Compound	Symmetry	Functional	Specific heat c at T = 300 K [kJ/(kg K)]
orthorhombic magnesium orthovanadate (Mg3V2O8)	Cmce, no. 64	r²SCAN	0.775
karrooite (magnesium dititanate)	-	r²SCAN	0.741